1. In4Rb9As7 [P-1, triclinic]: r²SCAN total spin moment 0.00 μB per formula unit
2. Rh3BaSi2 [Imma, orthorhombic]: r²SCAN total spin moment 0.00 μB per formula unit
3. Zr2Mo2C3As [P63/mmc]: PBEsol total spin moment 0.00 μB per formula unit
4. Pb2TlKS3 [C2, monoclinic]: r2SCAN+rVV10 total spin moment 0.00 μB per formula unit
5. IrTi2O6 [P2_1/c, monoclinic]: r2SCAN+U total spin moment 0.00 μB per formula unit
6. RhSr [Pm-3m, cubic]: PBE total spin moment 0.00 μB per formula unit
7. CrNbZn4 [F-43m]: PBEsol+SOC (remark: another spin order may be lower) total spin moment 0.99 μB per formula unit
8. TlCdVO4 [Cm]: r²SCAN total spin moment 0.00 μB per formula unit
9. NiSr4Ba [C2/c, monoclinic]: r²SCAN total spin moment 0.16 μB per formula unit
10. Ga8Tc3Pa3 [Immm, orthorhombic]: r²SCAN (remark: the magnetic order is undecided) total spin moment 0.86 μB per formula unit
11. Pt3Sb4Se2 [P31m, trigonal]: r2SCAN+rVV10 total spin moment 0.00 μB per formula unit
12. W8Cu3Bi4KO32 [P-1, triclinic]: HSE06 total spin moment 0.00 μB per formula unit
13. L12 FeNi3 [Pm-3m, cubic]: r2SCAN+rVV10 total spin moment 5.19 μB per formula unit
14. Zr2Rh [I4/mcm]: r²SCAN total spin moment 0.00 μB per formula unit
15. Co4CdO8 [C2/m, monoclinic]: r2SCAN+U total spin moment 0.00 μB per formula unit
16. cubic Laves phase Ni2Pr: r²SCAN (remark: 4f moments left out) total spin moment 0.00 μB per formula unit
17. Mo4GaS8 [F-43m, cubic]: HSE06+D3 total spin moment 1.00 μB per formula unit
18. EuBa2Cl7 [P2_1/c, monoclinic]: r2SCAN+rVV10 total spin moment 6.0 μB per formula unit
19. Cs3BAs2 [Immm, orthorhombic]: PBE total spin moment 0.00 μB per formula unit
20. Al2Fe3Si [P-3m1, trigonal]: PBEsol (remark: other calculations of this phase find no net moment) total spin moment 0.90 μB per formula unit
21. Ni2USi2 [I4/mmm, tetragonal]: PBEsol+SOC total spin moment 0.00 μB per formula unit
22. calciborite (CaB2O4): r²SCAN total spin moment 0.00 μB per formula unit
23. NpOI [P4/nmm, tetragonal]: rVV10 (remark: other calculations of this phase find no net moment) total spin moment 4.00 μB per formula unit
24. Fe6Co7 [R-3m]: PBE total spin moment 27.64 μB per formula unit
25. FeCu4 [R-3m]: PBE+rVV10L (remark: other calculations of this phase find no net moment) total spin moment 2.56 μB per formula unit
26. Ti2MgO4 [I4/mmm, tetragonal]: PBE (remark: another spin order may be lower) total spin moment 2.00 μB per formula unit
27. Rb4Ti3Si4O16 [R3m]: r²SCAN total spin moment 0.00 μB per formula unit
28. PtRh4Sr2B4 [Fmmm, orthorhombic]: r²SCAN total spin moment 0.00 μB per formula unit
29. NiCo3O8 [Cmc21]: r2SCAN+U total spin moment 0.00 μB per formula unit
30. Zr5Ir3C [P63/mcm]: r²SCAN total spin moment 0.00 μB per formula unit
31. SnZnAsP [Cc, monoclinic]: r2SCAN+rVV10 total spin moment 0.00 μB per formula unit
32. TiOF2 [C2/m]: r²SCAN total spin moment 0.00 μB per formula unit